Q: What does r2SCAN give for Sr4ZrN4 in #2?
A: The strongest IR peak position is 466 cm⁻¹, the IIR of the strongest band is 1833 km/mol, the IR intensity summed over all modes is 9005 km/mol and the frequency of the highest polar LO mode is 666 cm⁻¹.

Task: estimate the HSE06 result for Ni_i migration in zinc-blende boron arsenide (neutral) (remark: this method missed its lab check).
Answer: activation energy for 3D migration 1.09 eV

Q: What does r2SCAN+rVV10 shifted to the HSE06 gap give for K2Y2NpSe6 in #12?
A: The theoretical absorption onset energy minus bandgap is 0.28 eV, the direct-transition absorption onset at α = 10 × 10⁴ cm⁻¹ is 3.17 eV, the linear absorption coefficient (direct transitions, 589 nm) is 0.00 per μm and the ideal solar cell efficiency for a 0.5 μm thick absorber with direct absorption only is 7.5 %.

Task: estimate the r2SCAN+U+rVV10 result for Cs3MnCl5 in I4/mcm.
Answer: Cs c-axis RMS displacement at 298 K 0.175 angstrom, rms vibrational amplitude of cesium in a direction perpendicular to c at 298 K 0.160 angstrom, Mn c-axis RMS displacement at 298 K 0.132 angstrom, rms vibrational amplitude of manganese in a direction perpendicular to c at 298 K 0.160 angstrom, Cl c-axis RMS displacement at 298 K 0.184 angstrom and rms vibrational amplitude of chlorine in a direction perpendicular to c at 298 K 0.182 angstrom

Q: What does HSE06 give for TmOF in #14 (remark: 4f levels left out)?
A: The theoretical Eg^dir is 6.78 eV.

Q: What does r2SCAN+rVV10 give for Na3AgPu2Se6 in #12?
A: The VB1–VB2 splitting in the spin channel of the VBM is 0.19 eV.

Q: What does r2SCAN give for MgHfZn6 in #38 (remark: metallic, and in good metals electrons carry most of the heat)?
A: The Pugh ratio (K/G) is 2.04, the longitudinal acoustic velocity is 4.42 km s⁻¹, the transverse sound velocity is 2.41 km s⁻¹, the mean acoustic wave velocity is 2.69 km s⁻¹, the Debye temperature TD is 319 K and the minimum lattice thermal conductivity is 0.82 W/(m·K).

Task: estimate the PBEsol result for MoRu2Si in P4/mmm (remark: without LO-TO splitting).
Answer: highest optical phonon frequency at Γ 357 cm⁻¹

Q: What does HSE06 give for the ZnGaON(110) surface in #29 (ZnO-terminated, with ZnO beneath, from the bulk band edges)?
A: The surface EA is 3.80 eV.

Task: estimate the r2SCAN result for Ge3Si in P-4m2 (at 2 GPa).
Answer: unit-cell parameter a 3.935 angstrom, c-axis lattice parameter 5.555 angstrom, calculated density 4.748 g/cm^3, average distance from each atom to its closest neighbor 2.399 angstrom, minimum distance from Ge to its nearest neighbors 2.390 angstrom and longest center-to-vertex distance in the Ge coordination polyhedron 2.427 angstrom

Task: estimate the HSE06 result for the hydrogen-magnesium pair (H_i–Mg_Cu) in cuprite copper(I) oxide (remark: the host may rearrange around Mg_Cu–H_i(0)).
Answer: binding energy Eb (Fermi energy at mid-gap, positive = bound) 1.48 eV and binding energy Eb (neutral defects, positive = bound) 2.03 eV

Q: What does rVV10 give for CuSiO3 in Pmma (-3% uniaxial strain along [010]) (remark: not the ground state)?
A: The lowest optical phonon frequency at Γ (imaginary shown as negative) is 50.95 cm⁻¹.